Within r²SCAN, AlO4Re in P2/c is found to have a conventional cell volume (12 atoms) of 114.2 Å³.

PtTi3 in P63/mmc was studied in PET-OMat-S (machine-learned potential), where its conventional cell volume equals 130.9 Å³ and its number of formula units Z equals 2.

Within PBE+SOC, AgCuI2 in P3m1 is found to have a conventional cell volume of 127.8 Å³ and a number of atoms in the cell of 4.

As2CrRh in Pmn21 was studied in r²SCAN, where its conventional cell volume (8 atoms) equals 126.2 Å³.

K2N2Ti in P-3m1 was studied in DFT-LDA, where its conventional cell volume (5 atoms) equals 85.36 Å³ and its volume per atom equals 17.07 Å³.

Within r²SCAN+rVV10, Cu2MgS4Si in Pmn21 is found to have a conventional cell volume of 295.0 Å³, a number of atoms in the cell of 16 and a volume per atom of 18.44 Å³.

Within SevenNet-l3i5 (machine-learned potential), BiAsSe4 in I41/a is found to have a conventional cell volume (Z = 4) of 641.6 Å³.

Within r²SCAN, AlIrZnZr in F-43m is found to have a conventional cell volume of 254.7 Å³ and a number of formula units Z of 4.

MgPbSe2 in P4/mmm was studied in SCAN, where its conventional cell volume equals 101.6 Å³ and its number of atoms in the cell equals 4.

Within r²SCAN, CaHfIr2Ti in I-4m2 is found to have a conventional cell volume (Z = 2) of 207.0 Å³.

UPu4S10 in I4/m was studied in r²SCAN, where its conventional cell volume (Z = 2) equals 679.5 Å³.

Al2N4ScY in Cm was studied in GGA-PBE, where its conventional cell volume (16 atoms) equals 178.5 Å³ and its volume per atom equals 11.16 Å³.

TaNbP2 in P-6 was studied in GGA-PBEsol, where its conventional cell volume equals 210.5 Å³ and its number of formula units Z equals 3.

Within GGA-PBE, AlCsS4Zn2 in Ima2 is found to have a conventional cell volume of 949.4 Å³ and a number of formula units Z of 4.

Ag2GaInO4 in Pnnm was studied in GGA-PBEsol, where its conventional cell volume (16 atoms) equals 211.5 Å³.

Within HSE, GaN4PZn2 in I-4 is found to have a conventional cell volume (Z = 2) of 169.9 Å³ and a volume per atom of 10.62 Å³.

Au in Im-3m was studied in PET-OMAD-S (machine-learned potential), where its conventional cell volume (2 atoms) equals 33.96 Å³.

In2MgP2 in P63/mmc was studied in r²SCAN+rVV10, where its conventional cell volume (10 atoms) equals 225.5 Å³ and its volume per atom equals 22.55 Å³.

2H-AgGaO2 was studied in PET-OMAD-S+D3(BJ) (machine-learned potential), where its conventional cell volume equals 93.36 Å³ and its number of formula units Z equals 2.

MnPtSe2 in P-3m1 was studied in SevenNet-0 (machine-learned potential), where its conventional cell volume equals 77.79 Å³ and its number of formula units Z equals 1.

Within HSE, B3Co2 in P63/mmc is found to have a conventional cell volume (Z = 2) of 77.57 Å³.

Cd2HgSSe2 in Cm was studied in HSE, where its conventional cell volume (12 atoms) equals 335.2 Å³.

Within r²SCAN, AlIr2O6 in Pnnm is found to have a conventional cell volume (Z = 2) of 182.0 Å³.

Within SevenNet-l3i5 (machine-learned potential), HfO8Si2Ti in Imm2 is found to have a conventional cell volume of 236.9 Å³ and a number of formula units Z of 2.

PbSi3CGe3 in R3m was studied in r²SCAN+SOC, where its conventional cell volume (hexagonal axes) equals 493.9 Å³, its number of formula units Z equals 3 and its volume per atom equals 20.58 Å³.

FeGe3 in P-1 was studied in r²SCAN, where its conventional cell volume equals 126.8 Å³, its number of atoms in the cell equals 8 and its volume per atom equals 15.85 Å³.

Cs2InSb in Amm2 was studied in PBE0-1/3, where its conventional cell volume equals 395.6 Å³ and its number of formula units Z equals 2.

Within SevenNet-0 (machine-learned potential), Fe2O3 in Ia-3 is found to have a conventional cell volume (80 atoms) of 875.3 Å³ and a volume per atom of 10.94 Å³.

Within r²SCAN, Al3N4Ta in P63mc is found to have a conventional cell volume (Z = 2) of 168.3 Å³.

Within r²SCAN, Ag2Ca3Sn3 in Cmcm is found to have a conventional cell volume of 837.4 Å³ and a number of atoms in the cell of 32.

Within r²SCAN, N2TeZr2 in P63/mmc is found to have a conventional cell volume of 167.5 Å³ and a number of formula units Z of 2.

BaGa2Ge2Sr in P4mm was studied in HISS, where its conventional cell volume equals 164.7 Å³ and its number of formula units Z equals 1.